Simulation summary

Compound; Symmetry; Method; Remark; top zone-centre optical mode [cm-1]
LiSrCoF₆; P2₁/c, monoclinic; r²SCAN+U; without LO-TO splitting; 595